| Crystal | Symmetry | Case | Method | Remark | Result |
|---|---|---|---|---|---|
| ThCoGa4 | Cmcm, #63 | - | r2SCAN | - | bulk modulus 109 GPa |
| ZrV(PO4)2 | C2/m | - | r2SCAN+U | - | mean Bader basin volume (Zr) 10.2 Å³; mean Bader basin volume (V) 10.5 Å³; mean Bader basin volume (P) 2.8 Å³; mean Bader basin volume (O) 14.6 Å³ |
| Sr2InSn5 | Immm, #71 | - | r2SCAN | - | formation energy -0.34 eV per atom |
| CH5NTeZn | Pbca, #61 | - | r2SCAN+rVV10 | - | calculated least direct gap 3.32 eV; calculated band gap with spin-orbit coupling 3.12 eV |
| Ra2CoNbO6 | I4/mmm, #139 | - | r2SCAN+U | One compound that might be among its lowest competing phases, Ra8Co7O21 (structure by analogy, space group Fdd2, with 72 atoms in its primitive cell), went uncalculated, so the energy above the hull may be too low | energy above hull 42 meV/atom |
| Pnma NiSi(001) on Pmn21 AgCu2PS4(110) | - | - | r2SCAN+rVV10 | this method failed a lab check: work of separation | work of separation 1.06 J/m² |
| SrFeRhGe2 | I-4m2 | - | r2SCAN | - | plasma frequency 2.09 eV; rms Fermi velocity 2.88 ×10⁵ m/s; resistivity times mean free path 34.3 ×10⁻¹⁶ Ω m²; lowest plasma frequency 1.77 eV; highest plasma frequency 2.24 eV; resistivity times mean free path along best axis 28.8 ×10⁻¹⁶ Ω m² |
| Fm-3m VH2(110) on Ia-3 Gd2O3(110) | - | - | r2SCAN+rVV10 with HSE06 band edges | this method failed a lab check: a barrier's change between two metals on one substrate; 4f levels left out | electron barrier 1.62 eV; hole barrier 3.77 eV |
| Cd3PbTe4 | Pmm2, #25 | - | r2SCAN | without LO-TO splitting | highest zone-center phonon 144 cm⁻¹ |
| Au2ZrGa | Fm-3m, #225 | - | r2SCAN | - | interband ε2 (3 eV) 10; interband ε2 (5 eV) 9.7 |
| Ba2TeSe2 | I4/mmm, #139 | point defect F_Se | r2SCAN+rVV10 with HSE06 band edges | - | unpaired electrons (charge +1) 0.00; unpaired electrons (charge 0) 1; unpaired electrons (charge -1) 0.00 |
| SrMgN | Cmcm, #63 | - | r2SCAN+rVV10 | - | field gradient Vzz (Sr) 10.3 ×10²¹ V/m²; field gradient's asymmetry (Sr) 0.55; quadrupole coupling size (Sr) 76.3 MHz; highest NQR line (Sr) 12.4 MHz; field gradient Vzz (Mg) -1.82 ×10²¹ V/m²; field gradient's asymmetry (Mg) 0.81 |